Computed values

According to r²SCAN+rVV10, Sr<sub>6</sub>Te<sub>3</sub>SeS<sub>2</sub> [C2/m] has a unit cell volume of 778.1 Å³, a number of atoms in the cell of 24 and a volume per atom of 32.42 Å³. At the r²SCAN+rVV10 level, RbBC7 [P-6m2] shows a cell volume of 123.4 Å³, a number of formula units Z of 1 and a volume per atom of 13.71 Å³. At the r²SCAN level, W<sub>3</sub>Mo<sub>5</sub> [P4/mmm] shows a unit cell volume of 125.9 Å³ and a number of formula units Z of 1. At the r²SCAN+rVV10 level, ZrSnSi<sub>2</sub>Se<sub>6</sub> [R3] shows a cell volume (hexagonal axes) of 781.5 Å³ and a number of atoms in the cell of 30. At the vdW-DF-cx level, CdHgSe2 [P4/mmm] shows a volume of the unit cell of 93.45 Å³, a number of formula units Z of 1 and a volume per atom of 23.36 Å³. At the HSE level, hexagonal CoNiP [P-62m] shows a volume of the unit cell of 93.09 Å³ and a number of formula units Z of 3. According to DFT-LDA, AlIn<sub>3</sub>P<sub>4</sub> [Cm] has a volume of the conventional unit cell of 376.5 Å³, a number of formula units Z of 2 and a volume per atom of 23.53 Å³. At the r²SCAN level, Ga<sub>3</sub>Sb<sub>2</sub>N [Cc] shows a unit cell volume (24 atoms) of 515.2 Å³.